Simulation summary

W-B-Ta metallic glass (26 at.% B and 24 at.% Ta, balance W) by r²SCAN (remark: a learned potential made the glass; not converged) => thermoelectric power (TEP) at 300 K 0.0 μV/K
Ni-Ti-P metallic glass (21 at.% Ti and 16 at.% P, balance Ni) by r²SCAN (remark: a learned potential made the glass; not converged) => thermoelectric power (TEP) at 300 K 3.8 μV/K